First-principles data

Within r2SCAN meta-GGA, PtCuAl [C2/m] is found to have a N_5d(E_F) of Pt in states/(eV·Pt atom) of 0.29, a N_3d(E_F) of Cu in states/(eV·Cu atom) of 0.13 and a N_3p(E_F) of Al in states/(eV·Al atom) of 0.34.
Ru2GaSn [P4/mmm] was studied in r2SCAN meta-GGA, where its N_4d(E_F) of Ru in states/(eV·Ru atom) equals 0.53, its N_4s(E_F) of Ga in states/(eV·Ga atom) equals 0.038, its N_4p(E_F) of Ga in states/(eV·Ga atom) equals 0.091, its N_5s(E_F) of Sn in states/(eV·Sn atom) equals 0.030 and its N_5p(E_F) of Sn in states/(eV·Sn atom) equals 0.10.
Within r2SCAN meta-GGA, WRhPt6 [I4/mmm] is found to have a N_5d(E_F) of W in states/(eV·W atom) of 0.99, a N_4d(E_F) of Rh in states/(eV·Rh atom) of 1.68 and a N_5d(E_F) of Pt in states/(eV·Pt atom) of 0.91.
Pd3AuSb6Te2 [R-3] was studied in r2SCAN meta-GGA, where its N_4d(E_F) of Pd in states/(eV·Pd atom) equals 0.32, its N_5d(E_F) of Au in states/(eV·Au atom) equals 0.14, its N_5s(E_F) of Sb in states/(eV·Sb atom) equals 0.070, its N_5p(E_F) of Sb in states/(eV·Sb atom) equals 0.39, its N_5s(E_F) of Te in states/(eV·Te atom) equals 0.054 and its N_5p(E_F) of Te in states/(eV·Te atom) equals 0.66.
Ca2Ni15Cu2 [R-3m] was studied in r2SCAN meta-GGA, where its N_3d(E_F) of Ca in states/(eV·Ca atom) equals 0.12, its N_3d(E_F) of Ni in states/(eV·Ni atom) equals 1.06 and its N_3d(E_F) of Cu in states/(eV·Cu atom) equals 0.18.
Within r2SCAN meta-GGA, Pd2CuIn [I4/mmm] is found to have a N_4d(E_F) of Pd in states/(eV·Pd atom) of 0.14, a N_3d(E_F) of Cu in states/(eV·Cu atom) of 0.10, a N_5s(E_F) of In in states/(eV·In atom) of 0.065 and a N_5p(E_F) of In in states/(eV·In atom) of 0.33.
Within r2SCAN meta-GGA, Y3Ag2In9 [Immm] is found to have a N_4d(E_F) of Y in states/(eV·Y atom) of 0.88, a N_4d(E_F) of Ag in states/(eV·Ag atom) of 0.066, a N_5s(E_F) of In in states/(eV·In atom) of 0.075 and a N_5p(E_F) of In in states/(eV·In atom) of 0.20.
NbIr6Zn5 [Cmmm] was studied in r2SCAN meta-GGA, where its N_4d(E_F) of Nb in states/(eV·Nb atom) equals 0.35, its N_5d(E_F) of Ir in states/(eV·Ir atom) equals 0.40 and its N_3d(E_F) of Zn in states/(eV·Zn atom) equals 0.022.
CaMg5Pd6 [P2/m] was studied in r2SCAN meta-GGA, where its N_3d(E_F) of Ca in states/(eV·Ca atom) equals 0.26 and its N_4d(E_F) of Pd in states/(eV·Pd atom) equals 0.16.
Within r2SCAN meta-GGA, CaScAs [P4/nmm] is found to have a N_3d(E_F) of Ca in states/(eV·Ca atom) of 0.17, a N_3d(E_F) of Sc in states/(eV·Sc atom) of 0.54, a N_4s(E_F) of As in states/(eV·As atom) of 0.008 and a N_4p(E_F) of As in states/(eV·As atom) of 0.081.
Y2PdZn3Ga4 [P-4m2] was studied in r2SCAN meta-GGA, where its N_4d(E_F) of Y in states/(eV·Y atom) equals 0.72, its N_4d(E_F) of Pd in states/(eV·Pd atom) equals 0.26, its N_3d(E_F) of Zn in states/(eV·Zn atom) equals 0.016, its N_4s(E_F) of Ga in states/(eV·Ga atom) equals 0.045 and its N_4p(E_F) of Ga in states/(eV·Ga atom) equals 0.33.
U2Rh2Sn [P4/mbm] was studied in r2SCAN meta-GGA, where its N_6d(E_F) of U in states/(eV·U atom) equals 0.53, its N_5f(E_F) of U in states/(eV·U atom) equals 1.47, its N_4d(E_F) of Rh in states/(eV·Rh atom) equals 0.28, its N_5s(E_F) of Sn in states/(eV·Sn atom) equals 0.032 and its N_5p(E_F) of Sn in states/(eV·Sn atom) equals 0.27.
Within r2SCAN meta-GGA, Y2MgGa2 [P4/mbm] is found to have a N_4d(E_F) of Y in states/(eV·Y atom) of 0.86, a N_4s(E_F) of Ga in states/(eV·Ga atom) of 0.015 and a N_4p(E_F) of Ga in states/(eV·Ga atom) of 0.44.
YbNi5Si3 [Pnma] was studied in r2SCAN meta-GGA, where its N_5d(E_F) of Yb in states/(eV·Yb atom) equals 0.45, its N_4f(E_F) of Yb in states/(eV·Yb atom) equals 3.19, its N_3d(E_F) of Ni in states/(eV·Ni atom) equals 0.45 and its N_3p(E_F) of Si in states/(eV·Si atom) equals 0.31.
Hf4SnC2Te [P-6m2] was studied in r2SCAN meta-GGA, where its N_5d(E_F) of Hf in states/(eV·Hf atom) equals 0.40, its N_5s(E_F) of Sn in states/(eV·Sn atom) equals 0.036, its N_5p(E_F) of Sn in states/(eV·Sn atom) equals 0.32, its N_2p(E_F) of C in states/(eV·C atom) equals 0.057, its N_5s(E_F) of Te in states/(eV·Te atom) equals 0.016 and its N_5p(E_F) of Te in states/(eV·Te atom) equals 0.054.
Mn2PuSe4 [Cmcm] was studied in r2SCAN meta-GGA, where its N_3d(E_F) of Mn in states/(eV·Mn atom) equals 0.22, its N_6d(E_F) of Pu in states/(eV·Pu atom) equals 0.15, its N_5f(E_F) of Pu in states/(eV·Pu atom) equals 1.22 and its N_4p(E_F) of Se in states/(eV·Se atom) equals 0.35.